{"compound": "huanzalaite (MgWO4)", "method": "DFT-r2SCAN", "stiffness coefficient c11 [GPa]": 232, "stiffness coefficient c12 [GPa]": 102, "stiffness coefficient c13 [GPa]": 103, "stiffness coefficient c22 [GPa]": 230, "stiffness coefficient c23 [GPa]": 93.8, "stiffness coefficient c33 [GPa]": 298}
{"compound": "V6Si5(010) with a Ti(10-10) overlayer", "method": "r²SCAN+rVV10", "ideal work of separation (W_sep) [J/m^2]": 4.88, "shortest nearest-neighbour distance across the interface [angstrom]": 2.46, "junction contact potential [eV]": -0.735}
{"compound": "Ca3MgPd2", "space_group": "Immm", "method": "DFT-r2SCAN", "volume [A^3/atom]": 25.1}
{"compound": "Zn2WO4", "space_group": "C2/c", "system": "W_Zn defect, in the growth that favours it most", "method": "r²SCAN with HSE06 band edges", "formation energy (charge -4, Fermi level at VBM) [eV]": 9.47}